DFT results

HgZn2S3 [Imm2] | PET-OMAD-S+D3(BJ) (machine-learned potential) | unit cell volume 244.7 Å³ | number of atoms in the cell 12